* A15 V3Si (space group Pm-3n): r2SCAN cell volume 102.3 Å³, number of formula units Z 2, volume per atom 12.79 Å³
* IrRu4Ni3 (space group P2/m): HSE06 cell volume V (8 atoms) 99.77 Å³